Calculated properties

When electrons in K1 S4 Si1 Y1 (space group P2$_1$) is calculated with HSE06+SOC, the largest ratio of power factor to scattering time at 300 K is 6.9 ×10¹⁰ W/(m K² s), the largest ratio of power factor to scattering time at 600 K is 12 ×10¹⁰ W/(m K² s) and the largest ratio of power factor to scattering time at 900 K is 15 ×10¹⁰ W/(m K² s).

We ran HSE06+SOC on electrons in Al3 B1 C1 (space group P6$_3$/mmc) and found that its peak τ-scaled power factor σS²/τ at 600 K under the constraint abs(S) ≥ 100 μV K⁻¹ is 25 ×10¹⁰ W/(m K² s) and its peak τ-scaled power factor σS²/τ at 900 K under the constraint abs(S) ≥ 100 μV K⁻¹ is 56 ×10¹⁰ W/(m K² s).

When electrons in Ca1 Cu2 P2 (space group I4/mmm) is calculated with r2SCAN+SOC (remark: The undoped crystal's own electrons and holes change the coefficient by 10 μV/K or more up to 10²¹ per cm³ at 300 K, up to 10²¹ at 600 K and up to 10²¹ at 900 K, and the second set's often at heavier doping and lower temperature too. Those values hang on the overlap, and on giving electrons and holes the same relaxation time. r2SCAN can close a real gap), the largest ratio of power factor to scattering time at 300 K is 5.1 ×10¹⁰ W/(m K² s), the largest ratio of power factor to scattering time at 600 K is 18 ×10¹⁰ W/(m K² s) and the largest ratio of power factor to scattering time at 900 K is 29 ×10¹⁰ W/(m K² s).

When electrons in Ba2 Ca1 Mg2 O16 Si4 Sr3 (space group Pm) is calculated with HSE06+SOC, the peak τ-scaled power factor σS²/τ at 600 K under the constraint abs(S) ≥ 100 μV K⁻¹ is 8.2 ×10¹⁰ W/(m K² s).

When holes in Mg(IO3)2 (space group P21) is calculated with HSE06+SOC (remark: The holes are so heavy that they may hop rather than move in bands, which the calculation assumes), the largest ratio of power factor to scattering time at 300 K is 10 ×10¹⁰ W/(m K² s), the largest ratio of power factor to scattering time at 600 K is 15 ×10¹⁰ W/(m K² s) and the largest ratio of power factor to scattering time at 900 K is 16 ×10¹⁰ W/(m K² s).

We ran HSE06+SOC on holes in SnGeTe2 (space group Pm) and found that its peak τ-scaled power factor σS²/τ at 300 K under the constraint abs(S) ≥ 100 μV K⁻¹ is 12 ×10¹⁰ W/(m K² s).

We ran r2SCAN+SOC on holes in double perovskite Ba2MgWO6 (space group Fm-3m) and found that its largest ratio of power factor to scattering time at 300 K is 36 ×10¹⁰ W/(m K² s), its largest ratio of power factor to scattering time at 600 K is 62 ×10¹⁰ W/(m K² s) and its largest ratio of power factor to scattering time at 900 K is 72 ×10¹⁰ W/(m K² s).

When electrons in As2 Ca1 Ga2 (space group P6$_3$/mmc) is calculated with HSE06+SOC, the peak τ-scaled power factor σS²/τ at 300 K under the constraint abs(S) ≥ 100 μV K⁻¹ is 5.8 ×10¹⁰ W/(m K² s).